At the PET-OMAD-S (machine-learned potential) level, CuP₃Si₂ (Imm2) (biaxially strained by -3% in the (100) plane) shows an energy relative to the unstrained cell of 16.91 meV/atom and a mean in-plane stress, positive in tension of -5.221 GPa.

According to optPBE-vdW, CuAu-ordered AlAs₂Ga (P-4m2) ((100) plane strained biaxially by -2.25%, remaining dimensions unchanged) has an energy relative to the unstrained cell of 12.50 meV/atom and a mean in-plane stress, positive in tension of -3.832 GPa.

At the DFT-r2SCAN level, BiSbIn2O6 (Pmn21) (+1% uniaxial strain along [001]) shows an energy relative to the unstrained cell of 0.576 meV/atom and a uniaxial stress, positive in tension of 1.376 GPa.

According to PET-OMAD-S (machine-learned potential), Al₆AsP₂Sb₃ (P3m1) (biaxially strained by -1.5% in the (11-20) plane) has an energy relative to the unstrained cell of 4.042 meV/atom and a mean in-plane stress, positive in tension of -1.733 GPa.